We ran r²SCAN on Cu8GaGe2 [Immm] and found that its colour CIELAB (L*) is 78, its colour CIELAB (a*) is 9, its colour CIELAB (b*) is 8 and its colour CIELAB (C*) is 12. We ran r²SCAN on orthorhombic MnCoSi [Pnma] and found that its colour CIELAB (L*) is 79, its colour CIELAB (a*) is -2, its colour CIELAB (b*) is 3 and its colour CIELAB (C*) is 3.